Computed values

At the DFT (r2SCAN) level, AuNiSr$_{2}$ (#38) (remark: metallic, and in good metals electrons carry most of the heat) shows a bulk over shear modulus of 1.88, a longitudinal sound speed of 3.18 km/s, a transverse sound speed of 1.78 km/s, a mean sound speed of 1.98 km/s, a Debye temperature of 195 K and a minimum lattice thermal conductivity of 0.41 W/(m K).
According to DFT (r2SCAN), ordered Sc$_{3}$SbTe$_{1.5}$Se$_{0.5}$ (#12) (remark: metallic, and in good metals electrons carry most of the heat) has a bulk over shear modulus of 1.72, a longitudinal sound speed of 4.73 km/s, a transverse sound speed of 2.71 km/s, a mean sound speed of 3.01 km/s, a Debye temperature of 307 K and a minimum lattice thermal conductivity of 0.67 W/(m K).
According to DFT (r2SCAN), PrAu2In (Fm-3m) (remark: metallic, and in good metals electrons carry most of the heat) has a bulk over shear modulus of 5.40, a longitudinal sound speed of 3.07 km/s, a transverse sound speed of 1.18 km/s, a mean sound speed of 1.34 km/s, a Debye temperature of 141 K and a minimum lattice thermal conductivity of 0.38 W/(m K).
According to r2SCAN+U, V$_{12}$La$_{11}$O$_{36}$ (#1) has a bulk over shear modulus of 2.09, a longitudinal sound speed of 6.76 km/s, a transverse sound speed of 3.65 km/s, a mean sound speed of 4.08 km/s, a Debye temperature of 528 K and a minimum lattice thermal conductivity of 1.5 W/(m K).
According to DFT (r2SCAN), MnTa4C2S4 (P2/m) (remark: metallic, and in good metals electrons carry most of the heat) has a bulk over shear modulus of 1.61, a longitudinal sound speed of 4.96 km/s, a transverse sound speed of 2.89 km/s, a mean sound speed of 3.21 km/s, a Debye temperature of 384 K and a minimum lattice thermal conductivity of 0.97 W/(m K).
At the DFT (r2SCAN) level, Pt$_{2}$PdAgO$_{6}$ (#65) (remark: metallic, and in good metals electrons carry most of the heat) shows a bulk over shear modulus of 3.45, a longitudinal sound speed of 5.36 km/s, a transverse sound speed of 2.45 km/s, a mean sound speed of 2.76 km/s, a Debye temperature of 363 K and a minimum lattice thermal conductivity of 1.1 W/(m K).
At the r2SCAN+U level, Co$_{2}$Fe$_{3}$SbP$_{6}$O$_{24}$ (#1) shows a bulk over shear modulus of 2.46, a longitudinal sound speed of 7.72 km/s, a transverse sound speed of 3.97 km/s, a mean sound speed of 4.44 km/s, a Debye temperature of 575 K and a minimum lattice thermal conductivity of 1.6 W/(m K).
At the DFT (r2SCAN) level, La2InSn8 (P4/mmm) (remark: metallic, and in good metals electrons carry most of the heat) shows a bulk over shear modulus of 2.86, a longitudinal sound speed of 3.19 km/s, a transverse sound speed of 1.56 km/s, a mean sound speed of 1.75 km/s, a Debye temperature of 170 K and a minimum lattice thermal conductivity of 0.37 W/(m K).
At the r2SCAN+U level, Ba3Sr5MnTi7O24 (Cm) shows a bulk over shear modulus of 1.58, a longitudinal sound speed of 6.95 km/s, a transverse sound speed of 4.07 km/s, a mean sound speed of 4.51 km/s, a Debye temperature of 584 K and a minimum lattice thermal conductivity of 1.6 W/(m K).
At the DFT (r2SCAN) level, IrLaGeO (#129) (remark: metallic, and in good metals electrons carry most of the heat) shows a bulk over shear modulus of 2.05, a longitudinal sound speed of 4.20 km/s, a transverse sound speed of 2.28 km/s, a mean sound speed of 2.54 km/s, a Debye temperature of 286 K and a minimum lattice thermal conductivity of 0.70 W/(m K).
At the DFT (r2SCAN) level, RhNiMg$_{2}$ (#225) (remark: metallic, and in good metals electrons carry most of the heat) shows a bulk over shear modulus of 1.89, a longitudinal sound speed of 5.63 km/s, a transverse sound speed of 3.14 km/s, a mean sound speed of 3.49 km/s, a Debye temperature of 430 K and a minimum lattice thermal conductivity of 1.1 W/(m K).
According to r2SCAN+rVV10, Y6AlTe5 (C2/m) (remark: metallic, and in good metals electrons carry most of the heat) has a bulk over shear modulus of 1.77, a longitudinal sound speed of 4.35 km/s, a transverse sound speed of 2.47 km/s, a mean sound speed of 2.75 km/s, a Debye temperature of 266 K and a minimum lattice thermal conductivity of 0.55 W/(m K).
At the DFT (r2SCAN) level, plutonium sesquicarbide (Pu$_{2}$C$_{3}$) (#220) (remark: metallic, and in good metals electrons carry most of the heat) shows a bulk over shear modulus of 1.45, a longitudinal sound speed of 4.25 km/s, a transverse sound speed of 2.55 km/s, a mean sound speed of 2.82 km/s, a Debye temperature of 347 K and a minimum lattice thermal conductivity of 0.89 W/(m K).
At the DFT (r2SCAN) level, Sc3Pd2CuAl3 (P-62m) (remark: metallic, and in good metals electrons carry most of the heat) shows a bulk over shear modulus of 2.20, a longitudinal sound speed of 5.87 km/s, a transverse sound speed of 3.12 km/s, a mean sound speed of 3.49 km/s, a Debye temperature of 403 K and a minimum lattice thermal conductivity of 1.0 W/(m K).
According to DFT (r2SCAN), Pd$_{4}$MnV (#47) (remark: metallic, and in good metals electrons carry most of the heat) has a bulk over shear modulus of 2.56, a longitudinal sound speed of 4.96 km/s, a transverse sound speed of 2.51 km/s, a mean sound speed of 2.82 km/s, a Debye temperature of 343 K and a minimum lattice thermal conductivity of 0.93 W/(m K).
According to r2SCAN+U, MnAlO(PO4) (P21/c) has a bulk over shear modulus of 2.11, a longitudinal sound speed of 6.57 km/s, a transverse sound speed of 3.54 km/s, a mean sound speed of 3.95 km/s, a Debye temperature of 499 K and a minimum lattice thermal conductivity of 1.4 W/(m K).
At the DFT (r2SCAN) level, Ga$_{4}$CuPtY$_{2}$ (#38) (remark: metallic, and in good metals electrons carry most of the heat) shows a bulk over shear modulus of 1.68, a longitudinal sound speed of 4.82 km/s, a transverse sound speed of 2.78 km/s, a mean sound speed of 3.08 km/s, a Debye temperature of 351 K and a minimum lattice thermal conductivity of 0.84 W/(m K).
At the DFT (r2SCAN) level, YCu9In2 (R-3m) (remark: metallic, and in good metals electrons carry most of the heat) shows a bulk over shear modulus of 2.70, a longitudinal sound speed of 4.63 km/s, a transverse sound speed of 2.31 km/s, a mean sound speed of 2.59 km/s, a Debye temperature of 316 K and a minimum lattice thermal conductivity of 0.87 W/(m K).
At the DFT (r2SCAN) level, V2O5 (Pbam) shows a bulk over shear modulus of 1.35, a longitudinal sound speed of 4.78 km/s, a transverse sound speed of 2.92 km/s, a mean sound speed of 3.23 km/s, a Debye temperature of 402 K and a minimum lattice thermal conductivity of 1.0 W/(m K).
At the DFT (r2SCAN) level, Pd$_{2}$AgO$_{4}$ (#227) (remark: metallic, and in good metals electrons carry most of the heat) shows a bulk over shear modulus of 11.1, a longitudinal sound speed of 4.84 km/s, a transverse sound speed of 1.37 km/s, a mean sound speed of 1.57 km/s, a Debye temperature of 200 K and a minimum lattice thermal conductivity of 0.78 W/(m K).
According to r2SCAN+rVV10, Sr4P (Fdd2) (remark: metallic, and in good metals electrons carry most of the heat) has a bulk over shear modulus of 1.69, a longitudinal sound speed of 3.44 km/s, a transverse sound speed of 1.98 km/s, a mean sound speed of 2.20 km/s, a Debye temperature of 184 K and a minimum lattice thermal conductivity of 0.32 W/(m K).
At the DFT (r2SCAN) level, InCo$_{2}$FeN (#123) (remark: metallic, and in good metals electrons carry most of the heat) shows a bulk over shear modulus of 2.15, a longitudinal sound speed of 6.12 km/s, a transverse sound speed of 3.28 km/s, a mean sound speed of 3.66 km/s, a Debye temperature of 484 K and a minimum lattice thermal conductivity of 1.4 W/(m K).
At the DFT (r2SCAN) level, YGe2 (Cmcm) (remark: metallic, and in good metals electrons carry most of the heat) shows a bulk over shear modulus of 1.58, a longitudinal sound speed of 4.91 km/s, a transverse sound speed of 2.88 km/s, a mean sound speed of 3.19 km/s, a Debye temperature of 341 K and a minimum lattice thermal conductivity of 0.77 W/(m K).
According to DFT (r2SCAN), CaAuSi2 (P21/m) (remark: metallic, and in good metals electrons carry most of the heat) has a bulk over shear modulus of 1.87, a longitudinal sound speed of 4.92 km/s, a transverse sound speed of 2.75 km/s, a mean sound speed of 3.06 km/s, a Debye temperature of 338 K and a minimum lattice thermal conductivity of 0.80 W/(m K).
According to r2SCAN+rVV10, iron(III) phosphinate (Fe(H$_{2}$PO$_{2}$)$_{3}$) (#148) has a bulk over shear modulus of 1.28, a longitudinal sound speed of 4.46 km/s, a transverse sound speed of 2.76 km/s, a mean sound speed of 3.04 km/s, a Debye temperature of 419 K and a minimum lattice thermal conductivity of 1.2 W/(m K).
According to r2SCAN+U, Fe3(BO3)2 (Pnnm) has a bulk over shear modulus of 2.67, a longitudinal sound speed of 7.06 km/s, a transverse sound speed of 3.53 km/s, a mean sound speed of 3.96 km/s, a Debye temperature of 548 K and a minimum lattice thermal conductivity of 1.7 W/(m K).
According to DFT (r2SCAN), GaFe$_{3}$Ta$_{2}$ (#194) (remark: metallic, and in good metals electrons carry most of the heat) has a bulk over shear modulus of 1.78, a longitudinal sound speed of 5.20 km/s, a transverse sound speed of 2.95 km/s, a mean sound speed of 3.28 km/s, a Debye temperature of 409 K and a minimum lattice thermal conductivity of 1.1 W/(m K).
At the DFT (r2SCAN) level, W$_{2}$Ag$_{3}$Na$_{3}$O$_{6}$F$_{6}$ (#148) shows a bulk over shear modulus of 3.88, a longitudinal sound speed of 3.60 km/s, a transverse sound speed of 1.58 km/s, a mean sound speed of 1.78 km/s, a Debye temperature of 223 K and a minimum lattice thermal conductivity of 0.66 W/(m K).
According to DFT (r2SCAN), ZnCrV$_{2}$ (#123) (remark: metallic, and in good metals electrons carry most of the heat) has a bulk over shear modulus of 1.99, a longitudinal sound speed of 6.33 km/s, a transverse sound speed of 3.48 km/s, a mean sound speed of 3.88 km/s, a Debye temperature of 492 K and a minimum lattice thermal conductivity of 1.3 W/(m K).
At the DFT (r2SCAN) level, La3Cu2Ag2 (C2/m) (remark: metallic, and in good metals electrons carry most of the heat) shows a bulk over shear modulus of 4.31, a longitudinal sound speed of 3.24 km/s, a transverse sound speed of 1.36 km/s, a mean sound speed of 1.54 km/s, a Debye temperature of 156 K and a minimum lattice thermal conductivity of 0.38 W/(m K).
At the DFT (r2SCAN) level, alpha-NiK$_{3}$O$_{2}$ shows a bulk over shear modulus of 2.01, a longitudinal sound speed of 4.02 km/s, a transverse sound speed of 2.20 km/s, a mean sound speed of 2.45 km/s, a Debye temperature of 265 K and a minimum lattice thermal conductivity of 0.62 W/(m K).
At the DFT (r2SCAN) level, ordered ZnSe$_{0.8}$S$_{0.2}$ (#160) shows a bulk over shear modulus of 2.18, a longitudinal sound speed of 4.63 km/s, a transverse sound speed of 2.47 km/s, a mean sound speed of 2.76 km/s, a Debye temperature of 293 K and a minimum lattice thermal conductivity of 0.68 W/(m K).